First-principles data

Q: What does rev-vdW-DF2 give for AlSbTe₃ in P3̄m1, no. 164?
A: The barrier to sliding, at the harder gap if there are two is 3.43 meV/Å².